Within r2SCAN, CaLa2Rh in R-3m is found to have a partial DOS of Ca 3d states at EF per eV and Ca atom of 0.64, a partial DOS of La 5d states at EF per eV and La atom of 0.98, a partial DOS of La 4f states at EF per eV and La atom of 0.083 and a partial DOS of Rh 4d states at EF per eV and Rh atom of 0.12.

Y2Rh2ZnAl in Ibam was studied in r2SCAN, where its partial DOS of Y 4d states at EF per eV and Y atom equals 0.68, its partial DOS of Rh 4d states at EF per eV and Rh atom equals 0.35, its partial DOS of Zn 3d states at EF per eV and Zn atom equals 0.009 and its partial DOS of Al 3p states at EF per eV and Al atom equals 0.61.

Within r2SCAN, orthorhombic CoMn₂Si in #47 is found to have a partial DOS of Mn 3d states at EF per eV and Mn atom of 0.48, a partial DOS of Co 3d states at EF per eV and Co atom of 0.26 and a partial DOS of Si 3p states at EF per eV and Si atom of 0.12.

Within r2SCAN, tetragonal GaZn₂Rh₄Zr in #123 is found to have a partial DOS of Zr 4d states at EF per eV and Zr atom of 0.22, a partial DOS of Rh 4d states at EF per eV and Rh atom of 0.28, a partial DOS of Zn 3d states at EF per eV and Zn atom of 0.005, a partial DOS of Ga 4s states at EF per eV and Ga atom of 0.005 and a partial DOS of Ga 4p states at EF per eV and Ga atom of 0.13.

orthorhombic Fe₄Ti₃Ge₂Si₂ in #71 was studied in r2SCAN, where its partial DOS of Ti 3d states at EF per eV and Ti atom equals 0.47, its partial DOS of Fe 3d states at EF per eV and Fe atom equals 0.46, its partial DOS of Ge 4s states at EF per eV and Ge atom equals 0.004, its partial DOS of Ge 4p states at EF per eV and Ge atom equals 0.070 and its partial DOS of Si 3p states at EF per eV and Si atom equals 0.10.

BaIr2As2 in C2/c was studied in r2SCAN, where its partial DOS of Ba 5d states at EF per eV and Ba atom equals 0.22, its partial DOS of Ir 5d states at EF per eV and Ir atom equals 0.37, its partial DOS of As 4s states at EF per eV and As atom equals 0.033 and its partial DOS of As 4p states at EF per eV and As atom equals 0.17.

tetragonal Zn₅Cu₂TiHf₂ in #127 was studied in r2SCAN, where its partial DOS of Hf 5d states at EF per eV and Hf atom equals 0.74, its partial DOS of Ti 3d states at EF per eV and Ti atom equals 0.87, its partial DOS of Cu 3d states at EF per eV and Cu atom equals 0.085 and its partial DOS of Zn 3d states at EF per eV and Zn atom equals 0.011.

monoclinic Tl₃CdLi₈ in #8 was studied in r2SCAN, where its partial DOS of Cd 4d states at EF per eV and Cd atom equals 0.007, its partial DOS of Tl 6s states at EF per eV and Tl atom equals 0.046 and its partial DOS of Tl 6p states at EF per eV and Tl atom equals 0.82.

orthorhombic SnPtTb in #62 was studied in r2SCAN, where its partial DOS of Tb 5d states at EF per eV and Tb atom equals 0.58, its partial DOS of Pt 5d states at EF per eV and Pt atom equals 0.20, its partial DOS of Sn 5s states at EF per eV and Sn atom equals 0.032 and its partial DOS of Sn 5p states at EF per eV and Sn atom equals 0.38.

monoclinic Pr₂BC in #12 was studied in r²SCAN+rVV10, where its partial DOS of Pr 5d states at EF per eV and Pr atom equals 0.81, its partial DOS of B 2p states at EF per eV and B atom equals 0.20 and its partial DOS of C 2p states at EF per eV and C atom equals 0.19.

Within r2SCAN, tetragonal NbZrSr₂O₆ in #123 is found to have a partial DOS of Sr 4d states at EF per eV and Sr atom of 0.026, a partial DOS of Zr 4d states at EF per eV and Zr atom of 0.12, a partial DOS of Nb 4d states at EF per eV and Nb atom of 0.95 and a partial DOS of O 2p states at EF per eV and O atom of 0.031.

monoclinic CuRhZr₂ in #11 was studied in r2SCAN, where its partial DOS of Zr 4d states at EF per eV and Zr atom equals 0.76, its partial DOS of Rh 4d states at EF per eV and Rh atom equals 0.17 and its partial DOS of Cu 3d states at EF per eV and Cu atom equals 0.088.

Within r2SCAN, tetragonal SnNi₉Ta₂ in #123 is found to have a partial DOS of Ta 5d states at EF per eV and Ta atom of 0.50, a partial DOS of Ni 3d states at EF per eV and Ni atom of 0.35, a partial DOS of Sn 5s states at EF per eV and Sn atom of 0.011 and a partial DOS of Sn 5p states at EF per eV and Sn atom of 0.55.

Within r2SCAN, orthorhombic AlZn₃Ba₃ in #63 is found to have a partial DOS of Ba 5d states at EF per eV and Ba atom of 0.73, a partial DOS of Zn 3d states at EF per eV and Zn atom of 0.006 and a partial DOS of Al 3p states at EF per eV and Al atom of 0.45.

orthorhombic SnInSc₄N in #63 was studied in r2SCAN, where its partial DOS of Sc 3d states at EF per eV and Sc atom equals 0.16, its partial DOS of In 5s states at EF per eV and In atom equals 0.002, its partial DOS of In 5p states at EF per eV and In atom equals 0.034, its partial DOS of Sn 5s states at EF per eV and Sn atom equals 0.001, its partial DOS of Sn 5p states at EF per eV and Sn atom equals 0.015 and its partial DOS of N 2p states at EF per eV and N atom equals 0.002.

tetragonal In₅La₄Ba in #123 was studied in r2SCAN, where its partial DOS of Ba 5d states at EF per eV and Ba atom equals 0.75, its partial DOS of La 5d states at EF per eV and La atom equals 0.66, its partial DOS of La 4f states at EF per eV and La atom equals 0.062, its partial DOS of In 5s states at EF per eV and In atom equals 0.040 and its partial DOS of In 5p states at EF per eV and In atom equals 0.30.